First-principles data

Within r2SCAN+rVV10, Ba2Pt(0001) surface (R-3m, no. 166) (Ba-terminated, with Pt beneath) is found to have a work of cleavage of 34.2 meV Å⁻² and a half the trace of the surface stress tensor (tensile positive) of 0.0 N/m.
Within r2SCAN+rVV10, 1T-tantalum(IV) selenide(0001) surface (Se-terminated, with Ta beneath) is found to have a work of cleavage of 25.5 meV Å⁻² and a half the trace of the surface stress tensor (tensile positive) of -0.1 N/m.